## Sc3NiPt2Sn3 (#189)
DFT-r2SCAN results
wavelength of the reflectance dip: 450 nm
minimum reflectance of the dip: 47 %

## Bi14O16(SeO4)5 (#5), valence-band holes
DFT-HSE06 results
remark: The holes are so heavy that they may hop rather than move in bands, which the calculation assumes
thermoelectric power at 900 K and a carrier density of 1e+18 cm⁻³: 809 uV/K
thermoelectric power at 900 K and a carrier density of 1e+19 cm⁻³: 611 uV/K
thermoelectric power at 900 K and a carrier density of 1e+20 cm⁻³: 412 uV/K
thermoelectric power at 900 K and a carrier density of 1e+21 cm⁻³: 215 uV/K

## amorphous Hf0.1667Si0.1667O0.6667, vanadium substituting for Hf
DFT-HSE06 results
remark: this method missed its lab check; a learned potential made the glass
standard deviation over sites of the vertical charge transition level above the VBM, charge +1 to 0: 0.48 eV
standard deviation over sites of the vertical charge transition level above the VBM, charge 0 to +1: 0.41 eV
standard deviation over sites of the vertical charge transition level above the VBM, charge 0 to -1: 0.30 eV
standard deviation over sites of the vertical charge transition level above the VBM, charge -1 to 0: 0.51 eV
standard deviation over sites of the vertical charge transition level above the VBM, charge -1 to -2: 0.45 eV
standard deviation over sites of the vertical charge transition level above the VBM, charge -2 to -1: 0.48 eV

## Sn4TeSe2S (#10)
r2SCAN+rVV10 results
C46: 23.3 GPa

## BaGa2Te4 (#66), valence-band holes
r2SCAN + spin-orbit coupling results
remark: The undoped crystal's own electrons and holes change the coefficient by 10 μV/K or more up to 10¹⁸ per cm³ at 600 K and up to 10¹⁹ at 900 K, and the second set's often at heavier doping and lower temperature too. Those values, of which some even have their sign reversed, hang on the gap, and on giving electrons and holes the same relaxation time. r2SCAN usually makes a gap too narrow. HSE06 gives these bands a gap of 0.95 eV
thermoelectric power at room temperature and a carrier density of 1e+18 cm⁻³: 536 uV/K
thermoelectric power at room temperature and a carrier density of 1e+19 cm⁻³: 340 uV/K
thermoelectric power at room temperature and a carrier density of 1e+20 cm⁻³: 159 uV/K
thermoelectric power at room temperature and a carrier density of 1e+21 cm⁻³: 44 uV/K

## Ti3Pd4 (#148)
DFT-r2SCAN results
wavelength of the reflectance dip: 430 nm
minimum reflectance of the dip: 45 %

## BaMn2(P2O7)2 (#2)
r2SCAN + spin-orbit coupling results
magnetocrystalline anisotropy coefficient: 0.81 MJ/m³
MAE: 0.72 meV per magnetic atom

## Ba5Ta4O15 (#164), vanadium substituting for Ta, Wyckoff position 2c at (0, 0, 0.31), growth conditions giving the defect its lowest formation energy
r2SCAN with HSE06 band edges results
charge-state -1 formation energy (E_F at the VB maximum): 4.36 eV